| Compound | Symmetry | System | Method | Remark | Result |
|---|---|---|---|---|---|
| hexagonal KGeAs | P6₃mc | - | r2SCAN+rVV10 | - | energy separation between the two highest valence bands 0.80 eV |
| tetragonal Ti₂Fe₅GaB₂ | P4/mbm | - | r²SCAN | - | DOS at the Fermi level 0.62 per eV per atom |
| NbRh2 | Pnma | - | r²SCAN | - | formation energy from the elements -0.53 eV per atom |
| YAB (YAl₃B₄O₁₂) | R32 | - | GLLB-SC | doubtful | electron band mass 2.19 m0 |
| orthorhombic Al₂S₂Se | Immm | - | HSE | - | lowest optical phonon frequency at Γ (imaginary shown as negative) 63.78 cm^-1 |
| trigonal CaMg₅As₄ | P3̄m1 | at a temperature of 300 K | r²SCAN | - | κ_L along a in a single 100 nm grain 1.9 W/m·K; κ_L along b in a single 100 nm grain 1.9 W/m·K; lattice thermal conductivity along the c axis within a single 100 nm grain 1.5 W/m·K |
| tetragonal Cs₂MgH₄ | I4/mmm | (100)-plane biaxial strain: -2.4% | r²SCAN | - | lowest optical phonon frequency at Γ (imaginary shown as negative) 63.21 cm^-1; direction-averaged optical dielectric constant 3.446; direction-averaged n(0) 1.856 |
| Cd2B9N9 | P2/m | (001) surface | r²SCAN | - | E_surf 0.06 J/m² |